With r²SCAN, we obtain for Co10Sb3 (P63/mmc) a unit cell volume of 383.0 Å³ and a number of formula units Z of 2.
With r²SCAN, we obtain for tetragonal AlBiFe2O6 (P4/mmm, tetragonal) a unit cell volume of 109.7 Å³, a number of formula units Z of 1 and a volume per atom of 10.97 Å³.
Calculations on AgAuPa2N4 (R-3m) with HSE06 yield a unit cell volume (hexagonal axes) of 406.8 Å³ and a number of formula units Z of 3.
With MACE-MPA-0 (machine-learned potential), we obtain for monoclinic Ba2BiO2Te3Y (Cm, monoclinic) a unit cell volume (Z = 2) of 545.2 Å³.
Calculations on In6P5N (P31m) with PBEsol yield a unit cell volume (12 atoms) of 280.9 Å³.
Calculations on NaYPb (F-43m) with r²SCAN yield a unit cell volume (12 atoms) of 389.0 Å³ and a volume per atom of 32.42 Å³.
With MACE-MPA-0 (machine-learned potential), we obtain for rhombohedral Ga2In5N7 (R3m, rhombohedral) a unit cell volume (hexagonal axes) of 625.4 Å³ and a number of formula units Z of 3.
With r²SCAN+rVV10, we obtain for rhombohedral Cd5STe4 (R3m, rhombohedral) a unit cell volume (hexagonal axes) of 976.8 Å³ and a number of atoms in the cell of 30.
Calculations on VS2 (P63/mmc) with r²SCAN+rVV10 yield a unit cell volume of 209.6 Å³ and a number of formula units Z of 4.
Calculations on hexagonal BFe6Ge2 (P-62m, hexagonal) with MACE-MPA-0 (machine-learned potential) yield a unit cell volume (9 atoms) of 100.8 Å³.
With PBEsol, we obtain for Al3BNAs3 (Cm) a unit cell volume (16 atoms) of 274.9 Å³.
With r²SCAN, we obtain for Hf2Pd9Al (P4/mmm) a unit cell volume of 184.4 Å³ and a number of formula units Z of 1.
With r²SCAN, we obtain for triclinic Cs2N2SZn3 (P-1, triclinic) a unit cell volume of 406.1 Å³, a number of atoms in the cell of 16 and a volume per atom of 25.38 Å³.
With EAM (force field), we obtain for L11 AgPd a unit cell volume (hexagonal axes, 6 atoms) of 94.14 Å³.
With r²SCAN, we obtain for HfFe6Sn6 (P6/mmm) (remark: not the ground state) a unit cell volume (Z = 1) of 222.4 Å³.
Calculations on trigonal Ge2Si3Sn (P3m1, trigonal) with PBE yield a unit cell volume of 143.3 Å³ and a number of formula units Z of 1.